crystal & symmetry & functional & result \\
\hline
rhombohedral RbPbCl$_3$ & R$\bar{3}$c, no. 167 & r²SCAN+SOC & unit cell volume (hexagonal axes) 1026 Å³; number of formula units Z 6; volume per atom 34.20 Å³ \\
orthorhombic Sc$_2$SbSe & Pmmn, no. 59 & DFT (PBEsol) & unit cell volume (Z = 2) 179.9 Å³; volume per atom 22.49 Å³ \\
monoclinic HfZr & Cm, no. 8 & PET-MAD-S 1.6 (machine-learned potential) & unit cell volume 276.6 Å³; number of formula units Z 6; volume per atom 23.05 Å³ \\
trigonal HfNb$_2$CN$_2$ & P$\bar{3}$m1, no. 164 & DFT (PBEsol) & unit cell volume 66.10 Å³; number of atoms in the cell 6; volume per atom 11.02 Å³ \\